First-principles data

When K2NiF4-type Rb₂MnF₄ is calculated with HSE12 (remark: not the ground state), the min. optical phonon freq. at Γ (imag. as negative) is 68.49 1/cm.
We ran PET-MAD-S 1.6 (machine-learned potential) on Ga₃AlBAs₅ (R3m) and found that its min. optical phonon freq. at Γ (imag. as negative) is 50.65 1/cm.
We ran vdW-DF2 on Cs₂HgSe (Fm3̄m) and found that its min. optical phonon freq. at Γ (imag. as negative) is 42.20 1/cm.
When Sr₂ZrPbO₆ (I4/m) is calculated with DFT-PBEsol, the min. optical phonon freq. at Γ (imag. as negative) is -107.7 1/cm.
We ran DFT-PBEsol on ordered Al₀.₂₅Ga₀.₇₅Se (C2) and found that its min. optical phonon freq. at Γ (imag. as negative) is -71.22 1/cm, its ε∞ (isotropic average) is 11.10 and its isotropically averaged refractive index n(λ → ∞) is 3.331.
When LaAlGe (I4₁md) is calculated with DFT-r2SCAN, the min. optical phonon freq. at Γ (imag. as negative) is 76.37 1/cm.
When NbOsAs (F4̄3m) is calculated with DFT-HSE06, the min. optical phonon freq. at Γ (imag. as negative) is 208.4 1/cm.
We ran DFT (LDA) on Sn₂TiS₃Se₃ (P3m1) and found that its min. optical phonon freq. at Γ (imag. as negative) is 22.69 1/cm.